* InSbSe₃, isolated sheet: LAK ionization potential (IP) 5.47 eV
* PbSn₄Se₅ (I4/mmm, No. 139), (100) slab, 4.2 Å film: PBE surface ionization potential (IP) 4.68 eV